At the DFT-PBE level, TaWN2 (space group P3m1) shows a conventional cell volume of 50.41 Å³, a number of formula units Z of 1 and a volume per atom of 12.60 Å³.